compound	method	remark	result
TaN(11-20) (P-6m2)/Ti2O(0001) stack	r²SCAN+rVV10	-	separation work 4.93 J/m2; minimum atom–atom distance between film and substrate 2.27 angstrom; work function difference (TaN minus Ti2O) -0.16 eV
MoP(10-11)/Hf3AlN(010) stack	r²SCAN+rVV10	-	separation work 5.33 J/m2; minimum atom–atom distance between film and substrate 2.45 angstrom; work function difference (MoP minus Hf3AlN) 0.0469 eV
Re(0001)/SrF2(110) (fluorite structure)	r²SCAN+rVV10	this method failed a lab check: a work of adhesion's change between two substrates	ideal work of separation (W_sep) 0.51 J/m2; work of adhesion (limited to the metal's work of cohesion) 0.51 J/m2; wetting angle θ 147 degrees
Pd(111)/Ca-terminated CaSnO3(010) (orthorhombic perovskite structure)	r²SCAN+rVV10	this method failed a lab check: a work of adhesion's change between two substrates	ideal work of separation (W_sep) 1.19 J/m2; work of adhesion (limited to the metal's work of cohesion) 1.19 J/m2; wetting angle θ 112 degrees